First-principles data

Formula	Space group	Functional	Largest lasting moment of a d shell in the paramagnet [μB]	Largest instantaneous moment of a d shell [μB]	Mass enhancement of the quasiparticles
Sr2VS4	I4/mmm	PBEsol+DMFT	0.775	1.873	1.754